First-principles data

r2SCAN+rVV10 predicts that NO₂F (nitryl fluoride) (P2₁/c) has a volume of 13.1 Å³/atom.